We ran PBEsol on PtCo4Mn3 in P-4m2, No. 115 ([100]–[001] shear strain: +4.5%) (remark: doubtful) and found that its density of states N(E) averaged over approximately E_F ± 0.2 eV is 1.095 states/eV per atom, its spin polarisation near the Fermi level is -40.99 %, its strain energy is 15.10 meV per atom and its shear component of the stress tensor is 7.837 GPa.
When MoSi2-type AlCr2 (+1.5% strain along [001], no Poisson relaxation) is calculated with r²SCAN, the density of states N(E) averaged over approximately E_F ± 0.2 eV is 0.780 states/eV per atom, the average band velocity magnitude at E_F is 3.049 10⁵ m/s, the strain energy is 2.557 meV per atom and the uniaxial stress (+ tensile, − compressive) is 4.377 GPa.
When VTiGe in I4/mmm, No. 139 is calculated with r²SCAN, the density of states N(E) averaged over approximately E_F ± 0.2 eV is 0.522 states/eV per atom, the intraband plasma frequency ω_p (isotropic average) is 3.817 eV, the free-carrier plasma energy in the ab plane is 3.968 eV, the free-carrier plasma energy in the c direction is 3.495 eV, the orientationally averaged ρλ figure of merit is 13.97 10⁻¹⁶ Ω m² and the bulk resistivity × MFP, basal plane is 13.36 10⁻¹⁶ Ω m².
When Pb3Pd2 in P63/mmc, No. 194 is calculated with HSE06, the density of states N(E) averaged over approximately E_F ± 0.2 eV is 0.321 states/eV per atom, the G_Hill is 21.64 GPa, the E_VRH is 59.26 GPa, the c11 is 95.48 GPa, the c12 is 61.80 GPa and the c13 is 64.27 GPa.
When V2W2CN in I-4m2 is calculated with HSE06, the density of states N(E) averaged over approximately E_F ± 0.2 eV is 0.348 states/eV per atom.
Measurements on MnSi (P213) find an ordered moment of 0.4 μB (cubic B20, for Mn, helimagnetic ordered state). When B20 MnSi in P213 is calculated with r²SCAN, the density of states N(E) averaged over approximately E_F ± 0.2 eV is 0.280 states/eV per atom, the spin polarisation near the Fermi level is -51.62 % and the maximum atom-resolved spin moment is 2.252 μB.
We ran r²SCAN on AlCuAg in Imma, No. 74 and found that its density of states N(E) averaged over approximately E_F ± 0.2 eV is 0.211 states/eV per atom.
We ran HSE06 on the (101) facet of Cu3YSr2O6 in P4/mmm, No. 123 (d_slab = 3.6 Å) and found that its density of states N(E) averaged over approximately E_F ± 0.2 eV is 0.484 states/eV per atom.